Formula; Symmetry; Theory; ρλ figure of merit for c-axis transport [10⁻¹⁶ Ω m²]
KCu₂As₂; I4/mmm, No. 139; PBEsol; 18.64
Zr3Au2Cd; P4/mmm; PBEsol; 13.45
Ba2PtAgN; P4/mmm; r2SCAN; 15.59